crystal; symmetry; case; theory; remark; result
HfNbSe2Te2; P3m1, #156; -; LAK; doubtful: it includes the strain energy of another functional's geometry; E_form -0.86 eV/atom
LuGaAl2Se6; R3m, #160; -; HSE06; -; calculated E_gap 1.40 eV
P-4m2 AlInAs2(100) [zincblende (110)] on Pnma Sb2Se3(100); -; -; r2SCAN+rVV10; -; "ideal work of separation 0.724 J m-2; smallest cross-interface atomic separation 2.45 Å; dipole potential step across the interface 0.120 eV"
Zr3NbMoMnGe3; P212121, #19; -; r2SCAN; -; bulk elastic modulus 146 GPa
Sr2MgRh4Ge3; P-4m2, #115; -; r2SCAN; -; bulk elastic modulus 109 GPa
CrAs4; C2/c, #15; -; r2SCAN; -; "log-log slope of magnetic moment versus volume 2.19; bulk modulus under hydrostatic loading 56.7 GPa"
Sr2GeTe2S2; P21/m; -; HSE06 + spin-orbit coupling; -; "Seebeck coefficient S (undoped, DOS scattering, 600 K) -207 uV/K; Seebeck coefficient S (undoped, DOS scattering, 900 K) -199 uV/K"
FePd2O6; P-31m, #162; 2D sheet, 3-layer; r2SCAN+rVV10; doubtful; cleavage energy 0.49 J m-2
HfTaMo; Imma, #74; -; r2SCAN; -; E_form -0.12 eV/atom
Y6Fe3Ni; Amm2, #38; double counting: fixed, bands: r2scan, kelvin: 600; r2SCAN+DMFT at 600 K with a fixed double counting, paramagnetic; -; Eg (DMFT, paramagnetic) 0.0 eV
C15H12ClNO2; C2, #5; -; r2SCAN+rVV10; -; volume per atom 10.0 Å³/atom
LiNiMnO4; Imma; -; r2SCAN+U; -; "distance to the convex hull 10 meV/atom; D_calc 4.57 g/cc"
YAg8In3; P3m1, #156; -; r2SCAN; -; "avg. Bader charge (Y) 1.71 e; avg. Bader charge (Ag) -0.28 e; avg. Bader charge (In) 0.16 e"
CaLaPd2Pb2; P-3m1, #164; -; HSE06; -; density of states within about 0.2 eV of the Fermi energy 0.378 states/eV per atom
Ca3NpN4; I4/mmm; -; r2SCAN; -; magnetization M 0.00 μB/atom
Zn2SeTe; P-4m2, #115; [001] axis strained uniaxially by +0.5%; Stillinger-Weber (force field); -; volume per atom 25.7 Å³/atom
Y3SbO7; Cmcm, #63; -; r2SCAN; -; "distance to the convex hull 0.0 meV/atom; cohesive energy per atom 6.41 eV/atom; D_calc 5.72 g/cc; ΔEf with SOC -3.244 eV/atom"
RbNaMgO2; C2/c; at 10 GPa; r2SCAN; -; "lowest optical-branch frequency at the BZ center (negative for an imaginary mode) 74.37 cm^-1; ε∞ (isotropic average) 2.864; directionally averaged long-wavelength refractive index 1.692"
NaU3O5S3; P-62m, #189; -; r2SCAN; -; "Vzz(Na) -0.78 ×10²¹ V/m²; quadrupole asymmetry parameter for sodium 0.00; magnitude of CQ(Na) 1.97 MHz; highest nuclear quadrupole resonance frequency of sodium 0.985 MHz; Vzz(S) -3.56 ×10²¹ V/m²; quadrupole asymmetry parameter for sulfur 0.79"
a-Al23Zr8.9Hf5.2O62.8; -; -; r2SCAN+rVV10; a learned potential made the glass; "material density 4.995 g/cc; tensile modulus 147.130 GPa; average cation CN 5.374; average bond length 1.957 Å; formation energy -3.406 eV/atom"
polar orthorhombic HfO2; Pca21, #29; gold interstitial (Au(i)); r2SCAN with HSE06 band edges; further charges may be stable; "(3+/4+) transition level above the valence band 0.39 eV; (3+/4+) transition level below the conduction band 5.69 eV; (+/3+) transition level above the valence band 1.62 eV; (+/3+) transition level below the conduction band 4.46 eV; (-/+) transition level above the valence band 3.28 eV; (-/+) transition level below the conduction band 2.80 eV"
Cd2Fe3O8; C2, #5; -; r2SCAN+U; -; "distance to the convex hull 86 meV/atom; D_calc 5.73 g/cc"
ilmenite-type NiTiO3; -; temperature: 600 K; r2SCAN+U; -; "a-axis lattice thermal conductivity 5.8 W m-1 K-1; κL along b 5.8 W m-1 K-1; lattice part of the thermal conductivity along c 5.9 W m-1 K-1"
Rb4Pr3BiS8; R-3m, #166; -; r2SCAN+rVV10; -; "ab-plane effective electron mass 0.65 m0; effective electron mass in the c direction 0.77 m0"
Ce2CmO6; P-3m1, #164; -; r2SCAN; -; "net magnetisation 6 μB per formula unit; spontaneous magnetization 0.58 T; spin polarisation at the Fermi level 100 %"
junction between Ge and MgSSe (Se content 6.25%) on GaAs(110); -; -; HSE06 + spin-orbit coupling; -; "valence band offset of the first layer with respect to the second layer 3.15 eV; calculated energy gap of the first layer 0.711 eV; calculated energy gap of the second layer 4.34 eV"
amorphous SiO2/largely crystalline HfO2 with an oxide layer of 75% Lu and 25% Ca; -; -; r2SCAN; a learned potential made the glass; "threshold-voltage change (ΔVTH) -0.442 V; thickness increase 2.326 Å; relative energy per cation (crystalline oxide = 0) -0.070 eV"
BaV2TeO8; C2/m, #12; -; r2SCAN shifted to the HSE06 gap; -; "refractive index in the long-wavelength limit 2.17; high-frequency relative permittivity 4.70; refractive index at a wavelength of 589 nm 2.33; double refraction at long wavelengths 0.086; Δn(589 nm) 0.165; photon energy at which the direct absorption coefficient reaches 1 μm⁻¹ 2.92 eV"
ScPd6Sn2; C2/m, #12; -; r2SCAN; -; electronic density of states N(EF) with SO coupling 0.34 per eV per atom
Ba4P2Se; I41/amd, #141; -; r2SCAN+rVV10; -; "closest Ba–P contact distance 3.09 Å; closest Ba–Se contact distance 3.29 Å"
Ti3CAsN; P-3m1, #164; -; r2SCAN; -; "hyperbolic bandwidth 0.00 eV; average interband ε₂ between 800 and 2500 nm 52"
RbKNa2O2; P-3m1; -; r2SCAN; -; "distance to the convex hull 63 meV/atom; cohesive energy per atom 2.75 eV/atom; D_calc 3.16 g/cc"